CdHOBr (#186), (0001)-plane biaxial strain: +1.5%
functional: DFT (r2SCAN)
softest optical mode frequency at q = 0 (negative if unstable): 33.81 cm-1
mean electronic dielectric constant ε∞: 3.809
static refractive index n(0) averaged over directions: 1.952
ne − no: -0.065

NbPd2Cu (P4/mmm)
functional: DFT (r2SCAN)
softest optical mode frequency at q = 0 (negative if unstable): 104.5 cm-1